Compound & Symmetry & Case & Method & Remark & Result \\
\hline
C5H6ClNO5 & P-1, triclinic & - & r2SCAN+rVV10 & - & mean electron mass 3.30 electron masses \\
K3AlAs2 & P-1, triclinic & Al vacancy, 2i site at (0.43, 0.28, 0.08) & r2SCAN+rVV10 with HSE06 band edges & further charges may be stable & unpaired electrons (charge +1) 0.00; unpaired electrons (charge -1) 0.00; unpaired electrons (charge -2) 1 \\